First-principles data

γ-TeO2 (P212121), -1% uniaxial strain along [001]
functional: PBEsol
absorption edge at α = 10 μm⁻¹: 3.250 eV
optical reflectivity at a wavelength of 589 nm: 20.47 %
refractive index n (λ = 589 nm): 2.653
extinction coefficient κ (λ = 589 nm): 0.000
refractive index n (λ = 193 nm): 2.021
extinction coefficient κ (λ = 193 nm): 1.719
measured: unstrained TeO2 (phase not stated): refractive index 2.26 (at 633 nm, circularly polarised light)

wurtz-stannite Cu₂ZnSiS₄, +1.5% uniaxial strain along [001]
functional: r2SCAN
absorption edge at α = 10 μm⁻¹: 3.168 eV
optical reflectivity at a wavelength of 589 nm: 23.59 %
refractive index n (λ = 589 nm): 2.888
extinction coefficient κ (λ = 589 nm): 0.050
refractive index n (λ = 193 nm): 2.581
extinction coefficient κ (λ = 193 nm): 1.591

MgZn₅S₆ (magnesium zinc sulfide) (C222, No. 21)
functional: GW (G0W0 from PBEsol)
absorption edge at α = 10 μm⁻¹: 4.717 eV
optical reflectivity at a wavelength of 589 nm: 15.82 %
refractive index n (λ = 589 nm): 2.321
extinction coefficient κ (λ = 589 nm): 0.000
refractive index n (λ = 193 nm): 3.341
extinction coefficient κ (λ = 193 nm): 0.947

Zn2Hg2SSe3 (P-421m)
functional: B3PW91
absorption edge at α = 10 μm⁻¹: 2.133 eV
optical reflectivity at a wavelength of 589 nm: 24.82 %
refractive index n (λ = 589 nm): 2.902
extinction coefficient κ (λ = 589 nm): 0.463
refractive index n (λ = 193 nm): 2.684
extinction coefficient κ (λ = 193 nm): 1.424

Ca₆W₂N₆O (R3̄, No. 148), at 9 GPa
functional: r2SCAN
absorption edge at α = 10 μm⁻¹: 1.931 eV
optical reflectivity at a wavelength of 589 nm: 27.36 %
refractive index n (λ = 589 nm): 3.006
extinction coefficient κ (λ = 589 nm): 0.710
refractive index n (λ = 193 nm): 1.978
extinction coefficient κ (λ = 193 nm): 1.452

Sb2SeO6 (Ccce)
functional: TASK
absorption edge at α = 10 μm⁻¹: 3.977 eV
optical reflectivity at a wavelength of 589 nm: 15.66 %
refractive index n (λ = 589 nm): 2.310
extinction coefficient κ (λ = 589 nm): 0.000
refractive index n (λ = 193 nm): 2.670
extinction coefficient κ (λ = 193 nm): 1.396

SbOCl (P4/nmm, No. 129)
functional: r²SCAN+D3(BJ)
absorption edge at α = 10 μm⁻¹: 3.740 eV
optical reflectivity at a wavelength of 589 nm: 20.90 %
refractive index n (λ = 589 nm): 2.684
extinction coefficient κ (λ = 589 nm): 0.000
refractive index n (λ = 193 nm): 1.861
extinction coefficient κ (λ = 193 nm): 2.161

YAlO₂S (P4mm, No. 99), -3.6% biaxial strain in the (001) plane
functional: PBE0
absorption edge at α = 10 μm⁻¹: 6.110 eV
optical reflectivity at a wavelength of 589 nm: 11.66 %
refractive index n (λ = 589 nm): 2.037
extinction coefficient κ (λ = 589 nm): 0.000
refractive index n (λ = 193 nm): 2.660
extinction coefficient κ (λ = 193 nm): 0.405

RhSnS (P21/c)
functional: PBEsol
absorption edge at α = 10 μm⁻¹: 0.914 eV
optical reflectivity at a wavelength of 589 nm: 50.46 %
refractive index n (λ = 589 nm): 4.620
extinction coefficient κ (λ = 589 nm): 2.391
refractive index n (λ = 193 nm): 1.448
extinction coefficient κ (λ = 193 nm): 1.971

alpha-quartz SiO₂ (P3₂21, No. 154), +1.2% shear strain between [11-20] and [0001]
functional: HLE17
absorption edge at α = 10 μm⁻¹: 8.913 eV
optical reflectivity at a wavelength of 589 nm: 3.633 %
refractive index n (λ = 589 nm): 1.471
extinction coefficient κ (λ = 589 nm): 0.000
refractive index n (λ = 193 nm): 1.573
extinction coefficient κ (λ = 193 nm): 0.000
measured: unstrained SiO2 (quartz, P3121): refractive index 1.544 (at 589 nm, birefringent)

Na4AlGaF10 (C2/m), +3.6% shear strain between [100] and [010]
functional: r2SCAN
absorption edge at α = 10 μm⁻¹: 7.969 eV
optical reflectivity at a wavelength of 589 nm: 2.089 %
refractive index n (λ = 589 nm): 1.338
extinction coefficient κ (λ = 589 nm): 0.000
refractive index n (λ = 193 nm): 1.427
extinction coefficient κ (λ = 193 nm): 0.000

AlGaN₂ (aluminum gallium nitride) (P3̄m1, No. 164)
functional: M05
absorption edge at α = 10 μm⁻¹: 6.338 eV
optical reflectivity at a wavelength of 589 nm: 15.06 %
refractive index n (λ = 589 nm): 2.269
extinction coefficient κ (λ = 589 nm): 0.000
refractive index n (λ = 193 nm): 2.892
extinction coefficient κ (λ = 193 nm): 0.171

Rb₂In₂As₂O (C2/m, No. 12)
functional: HSE06
absorption edge at α = 10 μm⁻¹: 2.787 eV
optical reflectivity at a wavelength of 589 nm: 23.45 %
refractive index n (λ = 589 nm): 2.861
extinction coefficient κ (λ = 589 nm): 0.209
refractive index n (λ = 193 nm): 1.632
extinction coefficient κ (λ = 193 nm): 2.029

CS₂ (Cmce, No. 64), -1.6% biaxial strain in the (001) plane
functional: HLE16
absorption edge at α = 10 μm⁻¹: 3.731 eV
optical reflectivity at a wavelength of 589 nm: 12.49 %
refractive index n (λ = 589 nm): 2.093
extinction coefficient κ (λ = 589 nm): 0.000
refractive index n (λ = 193 nm): 1.028
extinction coefficient κ (λ = 193 nm): 0.004

LiBSe2 (I-42d), -1.5% uniaxial strain along [001]
functional: MS0
absorption edge at α = 10 μm⁻¹: 4.477 eV
optical reflectivity at a wavelength of 589 nm: 18.39 %
refractive index n (λ = 589 nm): 2.502
extinction coefficient κ (λ = 589 nm): 0.000
refractive index n (λ = 193 nm): 2.966
extinction coefficient κ (λ = 193 nm): 2.124

Sr₃ZnO₄ (strontium zinc oxide) (Amm2, No. 38)
functional: DD-r²SCANH
absorption edge at α = 10 μm⁻¹: 5.249 eV
optical reflectivity at a wavelength of 589 nm: 7.295 %
refractive index n (λ = 589 nm): 1.740
extinction coefficient κ (λ = 589 nm): 0.000
refractive index n (λ = 193 nm): 1.885
extinction coefficient κ (λ = 193 nm): 0.280

PF₃ (Ama2, No. 40)
functional: rev-vdW-DF2
absorption edge at α = 10 μm⁻¹: 5.887 eV
optical reflectivity at a wavelength of 589 nm: 4.157 %
refractive index n (λ = 589 nm): 1.512
extinction coefficient κ (λ = 589 nm): 0.000
refractive index n (λ = 193 nm): 1.749
extinction coefficient κ (λ = 193 nm): 1.006

Mg₂SnSiAs₄ (I4̄, No. 82), -1% biaxial strain in the (100) plane
functional: PBEsol
absorption edge at α = 10 μm⁻¹: 1.818 eV
optical reflectivity at a wavelength of 589 nm: 42.56 %
refractive index n (λ = 589 nm): 4.356
extinction coefficient κ (λ = 589 nm): 1.284
refractive index n (λ = 193 nm): 1.227
extinction coefficient κ (λ = 193 nm): 2.433

Mg₂AsSb₃ (Cmc2₁, No. 36)
functional: TASK
absorption edge at α = 10 μm⁻¹: 1.110 eV
optical reflectivity at a wavelength of 589 nm: 26.35 %
refractive index n (λ = 589 nm): 2.647
extinction coefficient κ (λ = 589 nm): 1.037
refractive index n (λ = 193 nm): 1.775
extinction coefficient κ (λ = 193 nm): 2.099

LaYSc2O8 (Cm)
functional: PBEsol
absorption edge at α = 10 μm⁻¹: 3.909 eV
optical reflectivity at a wavelength of 589 nm: 15.70 %
refractive index n (λ = 589 nm): 2.312
extinction coefficient κ (λ = 589 nm): 0.000
refractive index n (λ = 193 nm): 2.553
extinction coefficient κ (λ = 193 nm): 1.195

Cu₂ZnSnS₄ (copper zinc tin sulfide) (Pmn2₁, No. 31), at 8 GPa
functional: M08-HX
absorption edge at α = 10 μm⁻¹: 4.875 eV
optical reflectivity at a wavelength of 589 nm: 15.59 %
refractive index n (λ = 589 nm): 2.305
extinction coefficient κ (λ = 589 nm): 0.000
refractive index n (λ = 193 nm): 2.788
extinction coefficient κ (λ = 193 nm): 0.538
measured: Cu2ZnSnS4 (I-4) at ambient pressure: refractive index 2.694 (at 1549.8 nm, 300 K, spectroscopic ellipsometry)

LiAlS₂ (lithium aluminum sulfide) (R3m, No. 160)
functional: r2SCAN
absorption edge at α = 10 μm⁻¹: 4.907 eV
optical reflectivity at a wavelength of 589 nm: 16.71 %
refractive index n (λ = 589 nm): 2.383
extinction coefficient κ (λ = 589 nm): 0.000
refractive index n (λ = 193 nm): 3.174
extinction coefficient κ (λ = 193 nm): 1.940

Mg₂AsN₃ (Cmc2₁, No. 36)
functional: PBEsol
absorption edge at α = 10 μm⁻¹: 3.950 eV
optical reflectivity at a wavelength of 589 nm: 16.68 %
refractive index n (λ = 589 nm): 2.381
extinction coefficient κ (λ = 589 nm): 0.000
refractive index n (λ = 193 nm): 2.193
extinction coefficient κ (λ = 193 nm): 1.352